Simulation summary

Calculations on Ca2Ni4RhSb3 in P-4m2 with r2SCAN meta-GGA yield an energy above hull of 77 meV/atom, a cohesive energy of 4.07 eV/atom, a states at Fermi level of 0.79 per eV per atom, an unenhanced Sommerfeld coefficient of 18.6 mJ/(mol K²), a density of 7.05 g/cm³ and a formation energy with spin-orbit coupling of -0.479 eV/atom.
Calculations on IrPd2Al3 in P4/mmm, No. 123 with r2SCAN meta-GGA yield an energy above hull of 29 meV/atom, a cohesive energy of 5.28 eV/atom, a states at Fermi level of 0.24 per eV per atom, an unenhanced Sommerfeld coefficient of 3.42 mJ/(mol K²), a density of 9.65 g/cm³ and a formation energy with spin-orbit coupling of -0.921 eV/atom.
With GGA-PBEsol, we obtain for Y3AlO in Pm-3m a lowest optical phonon at the zone centre (negative if imaginary) of 151.2 cm⁻¹, a mean linear thermal expansion coefficient at 300 K of 10.52 10⁻⁶/K, a mean Grüneisen parameter at 300 K of 1.541, a heat capacity at constant pressure at 300 K of 116.90 J/(mol K) and an entropy at 298.15 K of 151.80 J/(mol K).
With PET-OMAD-S (machine-learned potential), we obtain for SnHf2SiO8 in C2/m a lowest optical phonon at the zone centre (negative if imaginary) of 65.69 cm⁻¹, a mean linear thermal expansion coefficient at 300 K of 5.556 10⁻⁶/K, a mean Grüneisen parameter at 300 K of 1.283, a heat capacity at constant pressure at 300 K of 222.0 J/(mol K) and an entropy at 298.15 K of 208.0 J/(mol K).
With PBEsol+DMFT, we obtain for Mn3Cu in Pmmn, No. 59 an electronic heat capacity coefficient γ of 27.236 mJ/(mol K²).
With GGA-PBEsol, we obtain for PbSnSeTe in R3m, No. 160 a lowest optical phonon at the zone centre (negative if imaginary) of 41.71 cm⁻¹, a mean linear thermal expansion coefficient at 300 K of 19.05 10⁻⁶/K, a mean Grüneisen parameter at 300 K of 2.074, a heat capacity at constant pressure at 300 K of 101.88 J/(mol K) and an entropy at 298.15 K of 201.88 J/(mol K).
With r2SCAN meta-GGA, we obtain for Ag14AuZn in Amm2, No. 38 an energy above hull of 14 meV/atom, a cohesive energy of 2.83 eV/atom, a states at Fermi level of 0.26 per eV per atom, an unenhanced Sommerfeld coefficient of 9.8 mJ/(mol K²), a density of 10.75 g/cm³ and a formation energy with spin-orbit coupling of -0.018 eV/atom.
Calculations on Ca4Au5Zn3 in Pm, No. 6 with r2SCAN meta-GGA yield an energy above hull of 1 meV/atom, a cohesive energy of 3.18 eV/atom, a states at Fermi level of 0.49 per eV per atom, an unenhanced Sommerfeld coefficient of 13.9 mJ/(mol K²), a density of 8.66 g/cm³ and a formation energy with spin-orbit coupling of -0.706 eV/atom.
Calculations on Ca8GaGe2 in C2/m, No. 12 with r2SCAN meta-GGA yield an energy above hull of 76 meV/atom, a cohesive energy of 2.91 eV/atom, a states at Fermi level of 0.35 per eV per atom, an unenhanced Sommerfeld coefficient of 9.0 mJ/(mol K²) and a density of 2.64 g/cm³.
With PBEsol+DMFT, we obtain for VCuAs in P4/nmm, No. 129 an electronic heat capacity coefficient γ of 5.793 mJ/(mol K²).
Calculations on BaIn4Bi2 in P42/mnm, No. 136 with r²SCAN+rVV10 yield an energy above hull of 76 meV/atom, a cohesive energy of 2.87 eV/atom, a states at Fermi level of 0.42 per eV per atom, an unenhanced Sommerfeld coefficient of 6.93 mJ/(mol K²), a density of 7.57 g/cm³ and a formation energy with spin-orbit coupling of -0.308 eV/atom.
With PBEsol+DMFT, we obtain for Co3Si in Fm-3m, No. 225 an electronic heat capacity coefficient γ of 96.96 mJ/(mol K²).
With PBEsol+DMFT, we obtain for MoCu in P4/mmm, No. 123 an electronic heat capacity coefficient γ of 3.630 mJ/(mol K²).
With r²SCAN+U, we obtain for NiPtIrO6 in P-31c, No. 163 an isochoric heat capacity (50 K) of 22.5 J/(mol K), an isochoric heat capacity (100 K) of 62.1 J/(mol K), an isochoric heat capacity (200 K) of 126.0 J/(mol K), an isochoric heat capacity (298 K) of 164.7 J/(mol K), an isochoric heat capacity (600 K) of 206.1 J/(mol K) and an isochoric heat capacity (1000 K) of 217.8 J/(mol K).
Calculations on TaMnGe in Pnma, No. 62 with r2SCAN meta-GGA yield an energy above hull of 0.0 meV/atom, a cohesive energy of 5.36 eV/atom, a states at Fermi level of 0.33 per eV per atom, an unenhanced Sommerfeld coefficient of 2.37 mJ/(mol K²), a density of 11.62 g/cm³ and a formation energy with spin-orbit coupling of -0.338 eV/atom.
With PET-OMAD-S (machine-learned potential), we obtain for NiPt3Si8 in Pm-3m, No. 221 a mean linear thermal expansion coefficient at 300 K of 10.17 10⁻⁶/K, a mean Grüneisen parameter at 300 K of 1.914, a heat capacity at constant pressure at 300 K of 269.2 J/(mol K) and an entropy at 298.15 K of 312.6 J/(mol K).